Simulation summary

Crystal  Space group  Functional  Remark  Result
BiMnO₃  #62  DFT-r2SCAN  -  magnetic moment 4.0 μB/formula unit
Ag₁₆Zn₈CoSn₇Te₈S₂₄  #8  r²SCAN+rVV10  the magnetic order is undecided  net magnetic moment 3.37 μB/formula unit
Bi₂ZnO₆  #136  r²SCAN+rVV10  -  total magnetic moment 0.00 μB per formula unit
inverse perovskite Ba₃GeO  #62  DFT-r2SCAN  -  net magnetic moment 0.00 μB/formula unit
FeMn₂Pb₂O₈  #11  PBE+U  -  magnetic moment 0.00 μB/formula unit
V₆NiSi  #200  PW91  -  total magnetic moment 0.01 μB/formula unit
Li₃Sn  #225  DFT-r2SCAN  -  magnetic moment 0.00 μB/formula unit
O'3-NaNiO₂  #12  DFT (LDA)  other calculations of this phase find no net moment  magnetic moment per formula unit 1.00 μB
Sc₃Al₅O₁₂  #230  r²SCAN0  -  net magnetic moment 0.00 μB/formula unit
Lu₂Nb₃N  #129  DFT-r2SCAN  -  total magnetic moment per formula unit 0.00 μB
Ba₂GdFeO₆  #225  r²SCAN+U  -  magnetic moment 0.00 μB/formula unit
VPtTe₄  #10  HSE06+D3(BJ)  other calculations of this phase find no net moment  total magnetic moment per formula unit 1.87 μB
Ag₈BiRh₇S₁₆  #8  r²SCANh  -  net moment per formula unit 0.00 μB
Fr₃CrH₆  #225  DFT-r2SCAN  -  net moment per formula unit 0.00 μB
CoNi  #51  DFT-r2SCAN  -  total magnetic moment 2.6 μB per formula unit
MnCo₂PdNi₄  #47  WC  another spin order may be lower  total spin moment 8.83 μB per formula unit